Calculated properties

Within r2SCAN, Sc4GeAsSe2 (space group P2/m, No. 10) is found to have an ε2^inter(3 eV) of 9.4 and an ε2^inter(5 eV) of 8.6.

Within r2SCAN, PdPtAgSb (space group F-43m, No. 216) is found to have a DOS(EF) (with SOC) of 0.36 per eV per atom.

Within r2SCAN, HoBi2O4Cl (space group P4/mmm, No. 123) (at 300 K) is found to have a 50% thermal conductivity accumulation frequency at 100 nm grain size of 74 cm⁻¹ and a 90% thermal conductivity accumulation frequency at 100 nm grain size of 335 cm⁻¹.

S incorporated on the As sublattice (SAs) (site 1 of 5) in In5GaAs5Sb (space group Cm, No. 8) (1 in 15) was studied in N12 (remark: doubtful), where its substitutional energy equals -0.07 eV.

Tl2PtF5 (space group Immm, No. 71) was studied in r2SCAN, where its electron effective mass equals 0.54 m₀.

Within HSE06, FrBrCl3 (space group P1, No. 1) is found to have a calculated bandgap energy of 3.58 eV.

Sc2CoRu3 (space group R-3m, No. 166) was studied in r2SCAN, where its modulus of elasticity in shear equals 53.9 GPa, its E equals 147 GPa, its Poisson ratio equals 0.37, its density ρ equals 8.05 g cm⁻³, its bulk modulus (K) equals 183 GPa and its universal elastic anisotropy index equals 1.2.

VSi (space group P213) was studied in r2SCAN, where its volume equals 13.1 Å³/atom.

Within r2SCAN, ZrTiCuIn (space group P4mm, No. 99) is found to have a zirconium 4d occupation number per atom of 3.2, a mean energy of the filled zirconium 4d states measured from the Fermi level of -1.78 eV, a titanium 3d occupation number per atom of 2.9, a mean energy of the filled titanium 3d states measured from the Fermi level of -1.71 eV, a copper 3d occupation number per atom of 9.6 and a mean energy of the filled copper 3d states measured from the Fermi level of -3.50 eV.

Within r2SCAN, Hf3AlCN (space group P-3m1, No. 164) is found to have a free-carrier plasma energy without interband screening of 3.08 eV, a smallest principal Drude plasma energy ħω_p of 1.86 eV, an energy of the lowest-lying plasmon of 17.87 eV, a solar absorptance of an opaque sample of 46 %, a visible light transmission (VLT) through a 10 nm film of 22 % and a hyperbolic window width of 0.00 eV.

Cs5OsO6 (space group C2/m) was studied in r2SCAN, where its E above hull equals 2 meV/atom, its E_coh equals 3.85 eV atom⁻¹, its density ρ equals 5.99 g cm⁻³ and its formation energy per atom including spin-orbit coupling equals -1.471 eV atom⁻¹.

Co2Al2Si (space group P-3m1, No. 164) (-2% uniaxial strain along [0001]) was studied in vdW-DF3-opt2, where its mean density of states in a window of roughly ±0.2 eV centred on EF equals 0.605 states/eV per atom, its strain energy per atom equals 4.614 meV/atom and its uniaxial stress (tension positive) equals -5.694 GPa.

Within r2SCAN, KSeO2Cl (space group P21/m) is found to have a Cl-site Vzz of 14.0 ×10²¹ V/m², an asymmetry parameter η of the Cl EFG tensor of 0.07, a Cl quadrupolar coupling magnitude of 27.7 MHz, a highest pure quadrupole resonance frequency of chlorine of 13.9 MHz, an O-site Vzz of 11.6 ×10²¹ V/m² and an asymmetry parameter η of the O EFG tensor of 0.81.

Within r2SCAN, TiMnRuSb (space group F-43m, No. 216) is found to have a K/μ of 1.84, a compressional wave velocity of 6.35 km/s, a transverse speed of sound of 3.56 km/s, an average elastic wave velocity vm of 3.96 km/s, a Debye temperature θD of 484 K and a minimum lattice thermal conductivity κ_min of 1.3 W/m-K.

Tl2Gd3Cu5S8 (space group Cm, No. 8) was studied in r2SCAN, where its formation energy per atom equals -1.19 eV atom⁻¹.

Within r2SCAN+rVV10, C16H18CuN4O12 (space group P-1) is found to have a volume of 8.7 Å³/atom.